Q: What does PET-OMAD-S (machine-learned potential) give for Mg4Se3S (Pm-3m)?
A: The volume is 20 Å³/atom.

Q: What does LDA give for rhombohedral KLaS$_2$ (R-3m) (+3% biaxial strain parallel to (0001))?
A: The energy relative to the unstrained cell is 14.40 meV/atom and the mean in-plane stress, positive in tension is 2.742 GPa.

Q: What does r2SCAN+U+rVV10 give for rhombohedral K$_3$MnThCl$_9$ (R-3)?
A: The formation energy is -2.2 eV/atom.

Task: estimate the GGA-PBE result for cubic Hf$_3$ZnN (Pm-3m).
Answer: net magnetic moment 0.0 μB/atom

Task: estimate the revTPSS result for cubic Ba$_2$ZrTaO$_6$ (Fm-3m) (remark: doubtful: it includes the strain energy of another functional's geometry).
Answer: formation energy -3.1 eV/atom

Q: What does r²SCAN give for NiAs-type FeN?
A: The largest atomic moment is 2.89 μB, the magnetisation is 0.00 T, the size of the spin polarisation at Fermi level is 0.0 % and the lead of parallel spins over the best other order is -18 meV per magnetic atom.

Q: What does r²SCAN give for V2IrB2 (Pnnm)?
A: The volume is 10 Å³/atom.

Task: estimate the r2SCAN+U+rVV10 result for trigonal NaMnTiBr$_6$ (P312).
Answer: theoretical band gap 1.6 eV

Task: estimate the r²SCAN result for orthorhombic MgNiIn$_2$ (Cmcm).
Answer: volume 19 Å³/atom

Task: estimate the phonons alone in PBEsol, at 300 K result for YBi (P63/mmc).
Answer: mean free path of electrons at 300 K 22.8 nm

Q: What does r²SCAN give for KTa(BO3)2 (R-3)?
A: The density is 4.47 g/cm³ and the cohesive energy is 6.59 eV/atom.

Task: estimate the GGA-PBEsol result for trigonal ordered Na$_{0.5}$Li$_{2.5}$P (P3m1) (-1% biaxial strain parallel to (0001)).
Answer: lowest optical phonon at the zone centre (negative if imaginary) 118.9 cm⁻¹, mean electronic relative permittivity 6.920 and long-wavelength refractive index (mean over directions) 2.631